NbVIr2O8 (Immm) by PBEsol -> bulk modulus K 265 GPa
Mg3Zr3Sc (Cmcm) by PET-MAD-S 1.6 (machine-learned potential) -> bulk modulus K 51 GPa
AgSnAsSe3 (P21/m) by r²SCAN+rVV10 -> bulk modulus K 31 GPa
TaCo2Zn (Fm-3m) by r²SCAN -> bulk modulus K 194 GPa